Computed values

We ran DFT (r2SCAN) on MgHg2TeO6 [R-3] and found that its magnetic moment is 0.0 μB per atom.

We ran DFT (PBEsol) on orthorhombic CaO₃Zr [Pnma] and found that its magnetic moment is 0.0 μB per atom.

When Ba₄O₁₁Sr₂Ta₂ [Cm] is calculated with hybrid DFT (HSE06), the magnetic moment is 0.0 μB per atom.

We ran DFT (r2SCAN) on Fe₂Ir₃Mn [P-3m1] (remark: the magnetic order is undecided) and found that its magnetic moment is 0.7 μB per atom.

When FeMgNiO₄ [Imma] is calculated with r²SCAN+U, the magnetic moment is 0.9 μB per atom.

When Ag₂HgSe₄Sn [Pmn2₁] is calculated with r²SCAN+rVV10, the magnetic moment is 0.0 μB per atom.

When a 2D sheet of α-Br₃Ti (2 layers) is calculated with PBE+D3(BJ), the magnetic moment is 0.2 μB per atom.

When InGaS2 [P21/m] is calculated with r²SCAN+rVV10, the magnetic moment is 0.0 μB per atom.

When CaMn₂N₂ [P-4m2] is calculated with DFT (r2SCAN), the magnetic moment is 0.0 μB per atom.

When BLi₂NaO₃ [Imm2] is calculated with DFT (r2SCAN), the magnetic moment is 0.0 μB per atom.

When ScTi4N5 [I4/m] is calculated with DFT (r2SCAN), the magnetic moment is 0.0 μB per atom.

When In₂STe₂ [Cc] is calculated with r²SCAN+rVV10, the magnetic moment is 0.0 μB per atom.

When AgHf₂Na₃O₆ [C2/m] is calculated with DFT (r2SCAN), the magnetic moment is 0.0 μB per atom.

We ran DFT (PBE) on Ca₂I₅Tl [Cc] and found that its magnetic moment is 0.0 μB per atom.

When BaMn₂O₆Sr [Fm-3m] is calculated with r²SCAN+U, the magnetic moment is 0.0 μB per atom.

We ran hybrid DFT (HSE06) on BiC₂KO₆ [C2/c] and found that its magnetic moment is 0.0 μB per atom.

When Pt₃Y₅ [P4/ncc] is calculated with DFT (r2SCAN) (remark: the magnetic order is undecided), the magnetic moment is 0.1 μB per atom.

We ran DFT (PBE) on AsMnPb [P4/nmm] and found that its magnetic moment is 0.0 μB per atom.

When Ba₅C₁₂CaN₁₂O₁₂ [R-3] is calculated with r²SCAN+rVV10, the magnetic moment is 0.0 μB per atom.

When FeAl3O6 [R3] is calculated with DFT (r2SCAN), the magnetic moment is 0.0 μB per atom.

We ran DFT (r2SCAN) on Fe₃GaMn₆ [I4₁md] (remark: the magnetic order is undecided) and found that its magnetic moment is 0.7 μB per atom.

When AcGaGeO₅ [Pbam] is calculated with DFT (r2SCAN), the magnetic moment is 0.0 μB per atom.

When TcAlB [Cmcm] is calculated with DFT (r2SCAN), the magnetic moment is 0.0 μB per atom.

When NbTe₃W₂ [P2₁/m] is calculated with r²SCAN+rVV10, the magnetic moment is 0.0 μB per atom.